Simulation summary

formula, space group, theory, remark, result
InPt2Y2, P4/mbm, DFT (r2SCAN), with spin-orbit coupling, energy relative to the most stable decomposition products 38 meV/atom
VW6MnZn8Al16, Pm, r2SCAN+rVV10, -, energy relative to the most stable decomposition products 18 meV/atom; density of states at the Fermi level 0.14 per eV per atom
LiGe3SbTe5, R3m, DFT (r2SCAN), with spin-orbit coupling, energy relative to the most stable decomposition products 53 meV/atom